Computed values

a-Al-N (50 at.% N, balance Al), Zr_Al, site-averaged / HSE06 (remark: this method missed its lab check in oxides; a learned potential made the glass; only 3 of 6 sites gave a value) / ε_vert(-1→0) − E_VBM: 1.74 eV / vertical defect level below Ec, charge state -1 to 0: 1.76 eV
a-O-Sr-Ti (20 at.% Sr and 20 at.% Ti, balance O), Ag_i, site-averaged / HSE06 (remark: this method missed its lab check; a learned potential made the glass) / ε_vert(+2→+1) − E_VBM: 2.37 eV / vertical defect level below Ec, charge state +2 to +1: 2.44 eV / ε_vert(0→+1) − E_VBM: 2.69 eV / vertical defect level below Ec, charge state 0 to +1: 2.12 eV
a-O-Hf-Si-N (18.2 at.% Hf, 18.2 at.% Si and 18.2 at.% N, balance O), Cu_i, site-averaged / HSE06 (remark: this method missed its lab check in oxides; a learned potential made the glass) / ε_vert(-1→0) − E_VBM: 1.46 eV / vertical defect level below Ec, charge state -1 to 0: 2.93 eV
a-O-Ta (28.6 at.% Ta, balance O), Sb_Ta, site-averaged / HSE06 (remark: this method missed its lab check; a learned potential made the glass; only 1 of 6 sites gave a value) / ε_vert(0→-1) − E_VBM: 4.60 eV / vertical defect level below Ec, charge state 0 to -1: 0.20 eV
a-O-Sc (40 at.% Sc, balance O), Cl_i, site-averaged / HSE06 (remark: this method missed its lab check; a learned potential made the glass; only 2 of 6 sites gave a value) / ε_vert(-1→0) − E_VBM: 0.13 eV / vertical defect level below Ec, charge state -1 to 0: 5.32 eV
a-O-Ga (40 at.% Ga, balance O), electrons trapped by the film itself, site-averaged / HSE06 (remark: this method missed its lab check; a learned potential made the glass) / ε_vert(-2→-1) − E_VBM: 1.72 eV / vertical defect level below Ec, charge state -2 to -1: 2.03 eV
a-O-Al (40 at.% Al, balance O), O_i, site-averaged / HSE06 (remark: this method missed its lab check; a learned potential made the glass) / ε_vert(+1→0) − E_VBM: 3.05 eV / vertical defect level below Ec, charge state +1 to 0: 2.41 eV / ε_vert(-1→-2) − E_VBM: 4.12 eV / vertical defect level below Ec, charge state -1 to -2: 1.34 eV
amorphous Si2N2O, Ni on Si's site, mean over sites / HSE06 (remark: this method missed its lab check in oxides; a learned potential made the glass) / ε_vert(0→-1) − E_VBM: 2.09 eV / vertical defect level below Ec, charge state 0 to -1: 2.72 eV / ε_vert(-1→-2) − E_VBM: 3.52 eV / vertical defect level below Ec, charge state -1 to -2: 1.17 eV